{"compound": "10^19.5 cm⁻³ Si in AlGaN with 88% Al, grown at 900 °C and Δμ(N) = −1 eV", "method": "VASP (PBEsol, Makov-Payne)", "log₁₀(n/cm⁻³)": 18.17, "log₁₀(negative fixed charge density/cm⁻³)": 18.32, "supersaturation μ − μ_sat of the donor species [eV]": 0.367}